DFT results

Hf₂FeGe [#63] by PBEsol+DMFT → coefficient of the T-linear term in the electronic heat capacity 9.252 mJ/(mol K²)
Ba₂RhTaO₆ [#225] by DFT (PBEsol) → lowest optical phonon frequency at Γ (imaginary shown as negative) 121.8 cm^-1, orientation-averaged linear thermal expansion coefficient αL(300 K) 7.222 ppm/°C, macroscopic Grüneisen parameter at room temperature 1.558, isobaric heat capacity at room temperature 202.1 J/(mol K), absolute entropy at 298.15 K 223.2 J/(mol K), birefringence (ne − no) 0.000
α-moly disilicide by PBEsol+DMFT at 600 K with a fixed double counting, paramagnetic → DMFT-calculated electronic gap of the paramagnet 0.0 eV, mass renormalisation factor within DMFT 1.06, γ per formula unit (DMFT) 0.6 mJ/(mol K²), largest equal-time local moment along one axis in DMFT 1.67 μ_B, maximum persistent local magnetic moment along one axis in the paramagnetic state (DMFT) 0.04 μ_B; vs experiment: Sommerfeld coefficient 0.57 mJ/(mol K²) (low-temperature specific heat)
NbV₂Pt [#131] by DFT (r2SCAN) → E_above_hull 45 meV atom⁻¹, cohesion energy 5.80 eV atom⁻¹, DOS at EF 0.87 per eV per atom, bare electronic specific heat coefficient γ 8.20 mJ/(mol K²), D_calc 10.63 g cm⁻³, heat of formation with spin-orbit effects included -0.444 eV atom⁻¹
MnP-type palladium monogermanide (PdGe) by PBEsol+DMFT → coefficient of the T-linear term in the electronic heat capacity 1.070 mJ/(mol K²)
Ni₂AlSi₂ [#164] by PBEsol+DMFT → coefficient of the T-linear term in the electronic heat capacity 3.030 mJ/(mol K²)
LaMnAsO₆ [#149] by r²SCAN, quasi-harmonic to first order, at constant pressure, with the electrons' part, if any → r2SCAN isobaric heat capacity at room temperature 162.9 J/(mol K)
Pt₂CuAl [#123] by PET-OMAD-S (machine-learned potential) → lowest optical phonon frequency at Γ (imaginary shown as negative) 98.16 cm^-1, orientation-averaged linear thermal expansion coefficient αL(300 K) 9.931 ppm/°C, macroscopic Grüneisen parameter at room temperature 2.063, isobaric heat capacity at room temperature 95.56 J/(mol K), absolute entropy at 298.15 K 136.68 J/(mol K)